First-principles data

Within DFT-r2SCAN, monoclinic Rb2PbP2O7 (C2/c, no. 15) is found to have a bandgap (r2SCAN, SOC not included) of 4.90 eV.